Within DFT (r2SCAN), AuNTaV2 (space group P4/mmm) is found to have a volume of 14 Å³/atom.
Within PBE0, a pair made of gallium-site iron and oxygen-site carbon in monoclinic Ga2O3 is found to have a transition level above valence band (+3/+1) of 2.81 eV, a transition level above valence band (+1/0) of 3.07 eV, a transition level above valence band (0/-1) of 3.80 eV and a transition level above valence band (-1/-2) of 4.55 eV.
Scandium-site yttrium (site 1 of 2) in Sc2Se3 (space group C2/c) (1 in 12) was studied in SevenNet-l3i5 (machine-learned potential), where its substitution energy equals -0.4 eV.
LiNb3O8 (space group Cm) was studied in DFT (r2SCAN), where its elastic constant (C46) equals 0.9 GPa.
Within r2SCAN+rVV10, Al14Sb17 (space group R3m) is found to have a bulk modulus of 50 GPa.
Within DFT (r2SCAN), the Mg2Sc3 (001) surface (space group P4/mmm) (terminated by Mg over Sc, Mg, Sc, Mg, Sc and Mg) is found to have a work function of 3.5 eV.
Within r2SCAN+rVV10, BaCuAs (space group P63/mmc) is found to have a bulk over shear modulus of 1.54, a longitudinal sound speed of 4.26 km/s, a transverse sound speed of 2.52 km/s, a mean sound speed of 2.79 km/s, a Debye temperature of 285 K and a minimum lattice thermal conductivity of 0.61 W/(m K).
Within DFT (r2SCAN), Co3Pt (space group Imm2) is found to have a shear modulus of 101 GPa, a Young's modulus of 264 GPa, a Poisson ratio of 0.31, a density of 12.8 g/cm³, a hydrostatic bulk modulus of 229 GPa and a universal anisotropy index of 0.18.
A sheet of Zr4Se3Te5 (space group Pm) (1 layer) was studied in rVV10, where its cleavage energy equals 0.4 J/m2.
Within DFT (r2SCAN), Ca3Mg2Al7 (space group R-3m) is found to have a nearest neighbours (Al–Al) of 2.77 Å, a nearest neighbours (Mg–Al) of 2.85 Å, a nearest neighbours (Ca–Al) of 3.24 Å and a nearest neighbours (Ca–Mg) of 3.29 Å.
CoLa5Sn (space group P4/mmm) (-1.2% biaxial strain in the (001) plane) was studied in DFT (LDA), where its density of states within about 0.2 eV of the Fermi level equals 1.193 states/eV per atom and its mean in-plane stress, positive in tension equals -0.979 GPa.
Within GW (G0W0 from r2SCAN), GeO6SiSr2 (space group P2_1) is found to have a theoretical band gap of 6.6 eV.